DFT results

TaTlKrCl6 [F-43m, No. 216]
functional: r²SCAN+rVV10
unit cell volume (36 atoms): 999.0 Å³

OsPTe [P2_1/c, No. 14]
functional: DFT (r2SCAN)
unit cell volume: 225.7 Å³
number of atoms in the cell: 12
volume per atom: 18.81 Å³

Au2Mg3Ge [P4/mmm, No. 123]
functional: DFT (r2SCAN)
unit cell volume: 107.8 Å³
number of formula units Z: 1

CdBaAsF [P4/nmm, No. 129]
functional: PET-MAD-S 1.6 (machine-learned potential)
unit cell volume: 187.6 Å³
number of atoms in the cell: 8

Cs2Na3LiAsP [Pm]
functional: PBEsol+D3
unit cell volume: 233.9 Å³
number of formula units Z: 1

ZrBi2Ag2O4Se2 [I4/mmm, No. 139]
functional: rev-vdW-DF2
unit cell volume (Z = 2): 366.0 Å³

Bi2AlTi4 [I4/mcm, No. 140]
functional: DFT (r2SCAN)
unit cell volume: 571.2 Å³
number of formula units Z: 4

fluorite-type Al2Pt [Fm-3m, No. 225]
functional: HSE12s
unit cell volume: 205.0 Å³
number of atoms in the cell: 12

HgMg2SSe2 [Cmc2_1, No. 36]
functional: DFT (LDA)
unit cell volume: 600.1 Å³
number of formula units Z: 4

C32H34N2O2Se2 [P-1, No. 2]
functional: r²SCAN+rVV10
unit cell volume (Z = 1): 644.4 Å³

Au2Hf [I4/mmm, No. 139]
functional: DFT (LDA)
unit cell volume: 104.7 Å³
number of atoms in the cell: 6

NbTaSb2 [Imm2, No. 44]
functional: PET-OMAD-S (machine-learned potential)
unit cell volume: 165.8 Å³
number of formula units Z: 2